VFe2Ni (R-3m) by DFT (r2SCAN) -> energy above the convex hull 117 meV atom⁻¹, crystal binding energy relative to isolated atoms 4.70 eV atom⁻¹, total DOS at the Fermi energy 0.59 per eV per atom, bare electronic specific heat coefficient γ 5.56 mJ/(mol K²), crystallographic density Dx 7.83 g cm⁻³